Simulation summary

| Compound | Space group | Theory | Remark | Result |
|---|---|---|---|---|
| Tm2PdPtSb2 (thulium palladium platinum antimonide) | P-4m2 | r²SCAN | another spin order may be lower | total magnetic moment 3.53 μB/formula unit |
| Na2Li4Br3Cl3 | P4mm | r²SCAN | - | magnetic moment per formula unit 0.00 μB |
| BaCl2F8 | I-4 | r²SCAN | - | magnetic moment 0.00 μB/formula unit |
| MgPb2H (magnesium lead hydride) | P-3m1 | r²SCAN | - | total magnetic moment 0.00 μB per formula unit |
| NbWB | Cmcm | PBEsol | - | total spin moment per formula unit 0.00 μB |
| Hg3Te2Se | P31 | r2SCAN+rVV10 | - | net magnetic moment 0.00 μB per formula unit |
| Mg4HgIn | P4/mmm | r²SCAN | - | magnetic moment 0.00 μB/formula unit |
| Rb4YCoO5 | Cmcm | PBE+U | - | magnetic moment 0.00 μB per formula unit |